## tetragonal Ba₃Sr₉Al₄O₁₆F₄ (space group P422)
r²SCAN results
powder SHG coefficient: 0.00 pm/V
d_max for E(2ω) ∥ E(ω): 0.00 pm/V

## triclinic InSe₃ (space group P1)
r²SCAN results
powder SHG coefficient: 50.8 pm/V
d_max for E(2ω) ∥ E(ω): 95.2 pm/V
Miller coefficient: 0.142 pm/V

## K3Na4Si3(BF4)F18 (space group Imm2)
r²SCAN results
powder SHG coefficient: 0.09 pm/V
d_max for E(2ω) ∥ E(ω): 0.12 pm/V
Miller coefficient: 0.160 pm/V

## monoclinic CaP₂N₄ (space group Cc)
r²SCAN results
powder SHG coefficient: 3.61 pm/V
d_max for E(2ω) ∥ E(ω): 5.10 pm/V
Miller coefficient: 0.114 pm/V

## triclinic In₂TeS₅ (space group P1)
r²SCAN results
powder SHG coefficient: 16.8 pm/V
d_max for E(2ω) ∥ E(ω): 34.0 pm/V
Miller coefficient: 0.115 pm/V

## monoclinic lutetium calcium oxyborate (Ca₄LuO(BO₃)₃) (space group Cm)
r²SCAN results
powder SHG coefficient: 1.42 pm/V
d_max for E(2ω) ∥ E(ω): 2.12 pm/V
Miller coefficient: 0.167 pm/V

## rhombohedral ZnIn₂SnO₆ (space group R3)
r²SCAN results
powder SHG coefficient: 1.60 pm/V
d_max for E(2ω) ∥ E(ω): 2.43 pm/V
Miller coefficient: 0.042 pm/V